Calculated properties

[r²SCAN] Sr5Si3H (I4/mcm): energy above the ground-state hull = 2 meV/atom, cohesion energy = 3.34 eV/atom, D(EF) = 0.46 per eV per atom, bare linear specific-heat coefficient γb = 9.72 mJ/(mol K²), crystal density = 3.39 g/cm^3
[r²SCAN] Hf2Ir6B (Fm-3m): energy above the ground-state hull = 0.0 meV/atom, cohesion energy = 7.77 eV/atom, D(EF) = 0.34 per eV per atom, bare linear specific-heat coefficient γb = 7.11 mJ/(mol K²), crystal density = 19.39 g/cm^3, formation energy with SOC = -0.893 eV/atom
[r²SCAN] ZnGa7Al4 (P-1): energy above the ground-state hull = 111 meV/atom, cohesion energy = 2.87 eV/atom, D(EF) = 0.36 per eV per atom, bare linear specific-heat coefficient γb = 10.3 mJ/(mol K²), crystal density = 5.49 g/cm^3
[r²SCAN] DyNi4As2 (P42/mnm): energy above the ground-state hull = 5 meV/atom, D(EF) = 0.72 per eV per atom, bare linear specific-heat coefficient γb = 11.83 mJ/(mol K²), crystal density = 9.40 g/cm^3
[r2SCAN+rVV10] Sr6P2ON (C2/m): energy above the ground-state hull = 107 meV/atom, cohesion energy = 4.02 eV/atom, D(EF) = 0.26 per eV per atom, bare linear specific-heat coefficient γb = 6.1 mJ/(mol K²), crystal density = 4.15 g/cm^3
[r²SCAN] YRh5 (P6/mmm): energy above the ground-state hull = 79 meV/atom, cohesion energy = 5.54 eV/atom, D(EF) = 1.16 per eV per atom, bare linear specific-heat coefficient γb = 16.44 mJ/(mol K²), crystal density = 10.04 g/cm^3
[r2SCAN+rVV10] FrPd2Cl8 (P2/m): energy above the ground-state hull = 75 meV/atom, D(EF) = 0.10 per eV per atom, bare linear specific-heat coefficient γb = 2.8 mJ/(mol K²), crystal density = 3.78 g/cm^3, formation energy with SOC = -0.908 eV/atom
[r²SCAN] SrGa4Al3 (P4/mmm): energy above the ground-state hull = 87 meV/atom, cohesion energy = 3.20 eV/atom, D(EF) = 0.27 per eV per atom, bare linear specific-heat coefficient γb = 5.12 mJ/(mol K²), crystal density = 4.46 g/cm^3